* CsKNa2Te2 (P4mm): r²SCAN+rVV10 volumetric mass density 3.51 g/cc, E_compound − E_competing phases 22 meV per atom, E_coh 2.70 eV/atom
* NaYHg2O4 (R-3m): r²SCAN volumetric mass density 6.99 g/cc, E_coh 3.73 eV/atom